DFT results

formula; symmetry; functional; result
rhombohedral Ba4P2I; R-3m, rhombohedral; r2SCAN+rVV10; "field gradient Vzz (P) 1.03 ×10²¹ V/m²; field gradient's asymmetry (P) 0.00; field gradient Vzz (I) 2.28 ×10²¹ V/m²; field gradient's asymmetry (I) 0.00; quadrupole coupling size (I) 37.9 MHz; highest NQR line (I) 11.4 MHz"
orthorhombic SnGaIn; Fmmm, orthorhombic; DFT (r2SCAN); "field gradient Vzz (In) -1.78 ×10²¹ V/m²; field gradient's asymmetry (In) 0.42; quadrupole coupling size (In) 33.2 MHz; highest NQR line (In) 5.45 MHz; field gradient Vzz (Ga) 2.05 ×10²¹ V/m²; field gradient's asymmetry (Ga) 0.58"
monoclinic PbCa3Br6Cl2; C2/m, monoclinic; r2SCAN+rVV10; "field gradient Vzz (Pb) 4.13 ×10²¹ V/m²; field gradient's asymmetry (Pb) 0.69; field gradient Vzz (Cl) -5.34 ×10²¹ V/m²; field gradient's asymmetry (Cl) 0.49; quadrupole coupling size (Cl) 10.5 MHz; highest NQR line (Cl) 5.48 MHz"
tetragonal Bi3Ca4Ba2F2; I4/mmm, tetragonal; r2SCAN+rVV10; "field gradient Vzz (Ba) 6.46 ×10²¹ V/m²; field gradient's asymmetry (Ba) 0.00; quadrupole coupling size (Ba) 36.8 MHz; highest NQR line (Ba) 18.4 MHz; field gradient Vzz (Ca) 1.84 ×10²¹ V/m²; field gradient's asymmetry (Ca) 0.18"
triclinic C16H20O2; P-1, triclinic; r2SCAN+rVV10; "field gradient Vzz (O) 16.7 ×10²¹ V/m²; field gradient's asymmetry (O) 0.67; quadrupole coupling size (O) 10.4 MHz; highest NQR line (O) 2.90 MHz"
monoclinic PdLa4PTe2; P2/m, monoclinic; r2SCAN+rVV10; "field gradient Vzz (P) 0.53 ×10²¹ V/m²; field gradient's asymmetry (P) 0.18"
tetragonal Gd2GeWO8; I-4, tetragonal; DFT (r2SCAN); "field gradient Vzz (Ge) 2.73 ×10²¹ V/m²; field gradient's asymmetry (Ge) 0.00; quadrupole coupling size (Ge) 12.9 MHz; highest NQR line (Ge) 2.15 MHz; field gradient Vzz (W) 30.1 ×10²¹ V/m²; field gradient's asymmetry (W) 0.00"
tetragonal InHf6Mg; P4/mmm, tetragonal; DFT (r2SCAN); "field gradient Vzz (Mg) -0.13 ×10²¹ V/m²; field gradient's asymmetry (Mg) 0.00; quadrupole coupling size (Mg) 0.643 MHz; highest NQR line (Mg) 0.193 MHz; field gradient Vzz (In) 1.10 ×10²¹ V/m²; field gradient's asymmetry (In) 0.00"
orthorhombic Sn2AlY2; Immm, orthorhombic; DFT (r2SCAN); "field gradient Vzz (Y) -2.42 ×10²¹ V/m²; field gradient's asymmetry (Y) 0.49; field gradient Vzz (Al) 2.06 ×10²¹ V/m²; field gradient's asymmetry (Al) 0.92; quadrupole coupling size (Al) 7.32 MHz; highest NQR line (Al) 1.96 MHz"
tetragonal Ga2Mo2Hf; P4/mbm, tetragonal; DFT (r2SCAN); "field gradient Vzz (Hf) -5.57 ×10²¹ V/m²; field gradient's asymmetry (Hf) 0.00; quadrupole coupling size (Hf) 454 MHz; highest NQR line (Hf) 97.2 MHz; field gradient Vzz (Mo) -5.82 ×10²¹ V/m²; field gradient's asymmetry (Mo) 0.46"
orthorhombic Rh5CoV6; Immm, orthorhombic; DFT (r2SCAN); "field gradient Vzz (Co) 1.30 ×10²¹ V/m²; field gradient's asymmetry (Co) 0.26; quadrupole coupling size (Co) 13.2 MHz; highest NQR line (Co) 2.81 MHz"
orthorhombic Ti2LiN3; Immm, orthorhombic; DFT (r2SCAN); "field gradient Vzz (Li) -0.127 ×10²¹ V/m²; field gradient's asymmetry (Li) 0.17; quadrupole coupling size (Li) 0.123 MHz; highest NQR line (Li) 0.062 MHz; field gradient Vzz (Ti) 1.59 ×10²¹ V/m²; field gradient's asymmetry (Ti) 0.34"
orthorhombic Ir3NiSi2; Pmc21, orthorhombic; DFT (r2SCAN); "field gradient Vzz (Ni) -1.72 ×10²¹ V/m²; quadrupole coupling size (Ni) 6.74 MHz; highest NQR line (Ni) 3.37 MHz"
MgIn4Bi; Cmcm; DFT (r2SCAN); "field gradient Vzz (Mg) 0.78 ×10²¹ V/m²; field gradient's asymmetry (Mg) 0.22; quadrupole coupling size (Mg) 3.74 MHz; highest NQR line (Mg) 1.11 MHz; field gradient Vzz (Bi) 15.9 ×10²¹ V/m²; field gradient's asymmetry (Bi) 0.66"
monoclinic AcBaF5; C2/c, monoclinic; DFT (r2SCAN); "field gradient Vzz (Ba) 5.44 ×10²¹ V/m²; field gradient's asymmetry (Ba) 0.87; quadrupole coupling size (Ba) 31.0 MHz; highest NQR line (Ba) 17.4 MHz; field gradient Vzz (Ac) 28.4 ×10²¹ V/m²; field gradient's asymmetry (Ac) 0.00"
orthorhombic ZnRuNiHf; Pmmm, orthorhombic; DFT (r2SCAN); "field gradient Vzz (Hf) 8.36 ×10²¹ V/m²; field gradient's asymmetry (Hf) 0.57; quadrupole coupling size (Hf) 682 MHz; highest NQR line (Hf) 141 MHz; field gradient Vzz (Ni) 3.28 ×10²¹ V/m²; field gradient's asymmetry (Ni) 0.82"
rhombohedral GaPb2NaBr6; R3, rhombohedral; r2SCAN+rVV10; "field gradient Vzz (Na) 0.089 ×10²¹ V/m²; field gradient's asymmetry (Na) 0.00; quadrupole coupling size (Na) 0.224 MHz; highest NQR line (Na) 0.112 MHz; field gradient Vzz (Ga) 0.57 ×10²¹ V/m²; field gradient's asymmetry (Ga) 0.00"
tetragonal MoV5Ge2; P-4m2, tetragonal; DFT (r2SCAN); "field gradient Vzz (Mo) 7.84 ×10²¹ V/m²; field gradient's asymmetry (Mo) 0.00; quadrupole coupling size (Mo) 4.17 MHz; highest NQR line (Mo) 1.25 MHz; field gradient Vzz (Ge) 0.83 ×10²¹ V/m²; field gradient's asymmetry (Ge) 0.53"
Mg(HSO4)2·H2O; P21/c; r2SCAN+rVV10; "field gradient Vzz (Mg) -0.183 ×10²¹ V/m²; field gradient's asymmetry (Mg) 0.44; quadrupole coupling size (Mg) 0.881 MHz; highest NQR line (Mg) 0.255 MHz"
tetragonal Ga2PtIrFe2Ti2; P-4m2, tetragonal; DFT (r2SCAN); "field gradient Vzz (Ti) -0.76 ×10²¹ V/m²; field gradient's asymmetry (Ti) 0.83; quadrupole coupling size (Ti) 4.52 MHz; highest NQR line (Ti) 0.897 MHz; field gradient Vzz (Ga) -1.05 ×10²¹ V/m²; field gradient's asymmetry (Ga) 0.57"
orthorhombic GaMg; Pmma, orthorhombic; DFT (r2SCAN); "field gradient Vzz (Mg) 0.28 ×10²¹ V/m²; field gradient's asymmetry (Mg) 0.80; quadrupole coupling size (Mg) 1.34 MHz; highest NQR line (Mg) 0.367 MHz; field gradient Vzz (Ga) -1.84 ×10²¹ V/m²; field gradient's asymmetry (Ga) 0.22"
Y4ScAg5; P4/mmm; DFT (r2SCAN); "field gradient Vzz (Sc) 1.09 ×10²¹ V/m²; field gradient's asymmetry (Sc) 0.00; quadrupole coupling size (Sc) 5.80 MHz; highest NQR line (Sc) 1.24 MHz"
tetragonal AlGa4Cu3Ca2; P-4m2, tetragonal; DFT (r2SCAN); "field gradient Vzz (Ca) 1.35 ×10²¹ V/m²; field gradient's asymmetry (Ca) 0.18; quadrupole coupling size (Ca) 1.33 MHz; highest NQR line (Ca) 0.285 MHz; field gradient Vzz (Al) -0.83 ×10²¹ V/m²; field gradient's asymmetry (Al) 0.00"
rhombohedral HfSc3Li3Se8; R-3m, rhombohedral; DFT (r2SCAN); "field gradient Vzz (Li) 0.008 ×10²¹ V/m²; field gradient's asymmetry (Li) 0.92; quadrupole coupling size (Li) 0.0080 MHz; highest NQR line (Li) 0.0045 MHz; field gradient Vzz (Sc) -0.26 ×10²¹ V/m²; field gradient's asymmetry (Sc) 0.40"
orthorhombic C5H4N4S; Ibam, orthorhombic; r2SCAN+rVV10; "field gradient Vzz (S) -19.7 ×10²¹ V/m²; field gradient's asymmetry (S) 0.78; quadrupole coupling size (S) 33.0 MHz; highest NQR line (S) 18.1 MHz"
orthorhombic Tl2KF3; Immm, orthorhombic; DFT (r2SCAN); "field gradient Vzz (K) 0.95 ×10²¹ V/m²; field gradient's asymmetry (K) 0.87; quadrupole coupling size (K) 1.38 MHz; highest NQR line (K) 0.772 MHz; field gradient Vzz (Tl) -3.39 ×10²¹ V/m²; field gradient's asymmetry (Tl) 0.56"
tetragonal TlPd5Se; P4/mmm, tetragonal; DFT (r2SCAN); "field gradient Vzz (Tl) -1.74 ×10²¹ V/m²; field gradient's asymmetry (Tl) 0.00; field gradient Vzz (Se) 3.16 ×10²¹ V/m²; field gradient's asymmetry (Se) 0.00"
rhombohedral CdK3Cs3Cl8; R-3m, rhombohedral; r2SCAN+rVV10; "field gradient Vzz (Cs) -10.4 ×10²¹ V/m²; field gradient's asymmetry (Cs) 0.34; quadrupole coupling size (Cs) 0.866 MHz; highest NQR line (Cs) 0.183 MHz; field gradient Vzz (K) 1.50 ×10²¹ V/m²; field gradient's asymmetry (K) 0.39"
tetragonal Np2BaCs2S7; I4/mmm, tetragonal; r2SCAN+rVV10; "field gradient Vzz (Cs) 0.95 ×10²¹ V/m²; field gradient's asymmetry (Cs) 0.25; quadrupole coupling size (Cs) 0.079 MHz; highest NQR line (Cs) 0.017 MHz; field gradient Vzz (Ba) -1.71 ×10²¹ V/m²; field gradient's asymmetry (Ba) 0.22"
tetragonal Ga2GeS; I-42d, tetragonal; DFT (r2SCAN); "field gradient Vzz (Ga) -14.3 ×10²¹ V/m²; field gradient's asymmetry (Ga) 0.41; quadrupole coupling size (Ga) 59.3 MHz; highest NQR line (Ga) 30.5 MHz; field gradient Vzz (Ge) -0.55 ×10²¹ V/m²; field gradient's asymmetry (Ge) 0.00"
monoclinic Al6Hf2Ge; C2/m, monoclinic; DFT (r2SCAN); "field gradient Vzz (Hf) -7.48 ×10²¹ V/m²; field gradient's asymmetry (Hf) 0.86; quadrupole coupling size (Hf) 610 MHz; highest NQR line (Hf) 120 MHz; field gradient Vzz (Ge) 20.4 ×10²¹ V/m²; field gradient's asymmetry (Ge) 0.21"
rhombohedral Ti2MnZnO6; R3, rhombohedral; r2SCAN+U; "field gradient Vzz (Zn) 2.12 ×10²¹ V/m²; field gradient's asymmetry (Zn) 0.00; quadrupole coupling size (Zn) 6.26 MHz; highest NQR line (Zn) 1.88 MHz; field gradient Vzz (Mn) 1.54 ×10²¹ V/m²; field gradient's asymmetry (Mn) 0.00"